Computed values

[r2SCAN+rVV10] amorphous Ti₃₀Ge₃.₃O₆₆.₇ (remark: a learned potential made the glass; this method failed its lab check; its conductivities tend to be low): Allen-Feldman thermal conductivity at 300 K = 1.17 W/(m·K), thermal diffusivity at 300 K = 0.445 mm²/s